Computed values

With r2SCAN+rVV10, we obtain for AgLaCaTe2Se (space group Cmcm) an elastic stiffness C11 of 83.0 GPa, an elastic stiffness C12 of 33.3 GPa, an elastic stiffness C13 of 27.4 GPa, an elastic stiffness C22 of 76.6 GPa, an elastic stiffness C23 of 31.1 GPa and an elastic stiffness C33 of 70.2 GPa.
With r2SCAN, we obtain for h-MgO (space group P63/mmc) an elastic stiffness C11 of 195 GPa, an elastic stiffness C12 of 131 GPa, an elastic stiffness C13 of 78.8 GPa, an elastic stiffness C33 of 274 GPa and an elastic stiffness C44 of 122 GPa.
Calculations on Bi4Ba3 (space group Cmcm) with r2SCAN+rVV10 yield a Bi–Bi nearest-neighbor distance of 3.21 angstrom and a minimum Ba–Bi interatomic distance of 3.55 angstrom.
With r2SCAN+rVV10, we obtain for Pb6Bi2Po2S7 (space group R-3m) an energy above the convex hull of 2 meV per atom, a cohesive energy of the solid of 3.50 eV atom⁻¹, a crystallographic density D_x of 7.98 g cm⁻³ and an E_form (SOC) of -0.434 eV atom⁻¹.
Calculations on Mg_B–v_N in cubic boron nitride with r2SCAN (remark: v_N can rearrange into a lower defect) yield a binding energy E_b (positive if bound) for Mg_B× + v_N•• → (Mg_B-v_N)•• of 3.39 eV, a binding energy E_b (positive if bound) for Mg_B′ + v_N•• → (Mg_B-v_N)• of 3.74 eV, a binding energy E_b (positive if bound) for Mg_B′ + v_N• → (Mg_B-v_N)× of 3.30 eV, a binding energy E_b (positive if bound) for Mg_B′ + v_N× → (Mg_B-v_N)′ of 3.34 eV and a binding energy E_b (positive if bound) for Mg_B′ + v_N′ → (Mg_B-v_N)′′ of 2.43 eV.
With r2SCAN, we obtain for Fe2Co (space group Cmmm) a width of the photon-energy range with hyperbolic dispersion of 0.00 eV and a ⟨ε_2^inter⟩ (800–2500 nm) of 25.
With r2SCAN, we obtain for lanthanum oxyfluoride (space group Pnma) a shear elastic modulus of 57.7 GPa, a modulus of elasticity of 150 GPa, a Poisson's coefficient ν of 0.30, a crystallographic density D_x of 6.07 g cm⁻³, a bulk modulus (K) of 124 GPa and an A^U of 0.10. In the lab, LaOF (CaF2 type, Fm-3m) shows a density of 6 g/cm³ (X-ray density from lattice constants, X-ray diffraction).
Calculations on amorphous Si60B34P6 oxide with r2SCAN with HSE06's shift (remark: a learned potential made the glass) yield a theoretical optical gap E_opt from Tauc extrapolation of 8.139 eV and a refractive index (633 nm) of 1.458.